DFT results

## Ag$_{3}$GeS$_{4}$ (space group I-42m)
DFT-r2SCAN results
cell volume V (Z = 2): 358.0 Å³
volume per atom: 22.37 Å³